DFT results

We ran r2SCAN+rVV10 on C$_{2}$H$_{8}$NO$_{6}$P (P2$_{1}$/c) and found that its effective mass of holes at 3° to the c-axis is 6.4 m₀, its m*$_{h}$,b is 19 m₀ and its hole effective mass m$_{h}$* at 3° from the (100) normal is 38 m₀. When ordered Cd$_{0.8}$Zn$_{0.2}$Te (R3m) (temperature: 300 K) is calculated with r2SCAN+rVV10, the 3rd-order/2nd-order force ratio in percent for thermal displacements with classical statistics is 24, the 100 × τ$_{4ph}$⁻¹/τ$_{total}$⁻¹ for heat-carrying modes is 28 and the off-diagonal contribution to lattice thermal conductivity in percent is 3. We ran r2SCAN+rVV10 on the P$\bar{4}$3n Ag$_{3}$PO$_{4}$(110)/Ibam SiSe$_{2}$(010) interface, lattice match 2 and found that its work of separation is 0.479 J m-2, its d$_{min}$ (film–substrate) is 2.51 angstrom and its interfacial dipole shift is 0.715 eV. When RhHg$_{2}$ (P4/mmm) is calculated with r2SCAN, the absolute Raman scattering efficiency of the strongest line is 0 ×10⁻⁹ per cm per sr and the combined scattering efficiency of all Raman-active modes is 0 ×10⁻⁹ per cm per sr. We ran BEEF-vdW on AgCdAsS$_{4}$ (I$\bar{4}$) and found that its frequency of the lowest Γ-point optical mode (negative values denote imaginary frequencies) is 46.24 1/cm. When the Pnma CoB(110)/P4/nmm SrHBr(001) interface is calculated with r2SCAN+rVV10 with HSE06 band edges (remark: this method failed a lab check: a barrier's change between two metals on one substrate), the electron injection barrier is 2.33 eV and the hole injection barrier is 2.44 eV. When NbC (Fm-3m) is measured, the zone-centre TO phonon is 17 THz (zone-centre optical mode, TO and LO not distinguished). When rock-salt NbC (Fm-3m) is calculated with LDA (remark: without LO-TO splitting), the highest optical phonon frequency at Γ is 551 1/cm. We ran r2SCAN+U+rVV10 on CrSnSeO$_{4}$ (P2$_{1}$) (remark: the magnetic order is undecided) and found that its magnetic moment is 0.0 μB per atom.